Calculated properties

vdW-DF2 predicts that FeCo4Pd2Pt3 [Pmm2] (under 10 GPa) has a magnetic moment of 1.1 μB/atom.

r2SCAN+U+rVV10 gives double perovskite Sr2NiWO6 [I4/m] a mass density of 7.01 g/cm3 and an energy relative to competing phases of -35 meV per atom. Experiment gives Sr2NiWO6 (tetragonal double perovskite, I4/m) a density of 6.97 g/cm³ (powder, nanostructure, 292 K, X-ray density, nanocrystalline, 49 nm crystallites, XRD Rietveld refinement).

DFT-HSE06 predicts that CsPtNpO6 [Imma] has a computed band gap in one spin channel of 1.47 eV.

DFT-PBEsol gives VWSi2C4 [P3m1] a lowest zone-center optical phonon frequency (negative if imaginary) of 88.95 1/cm.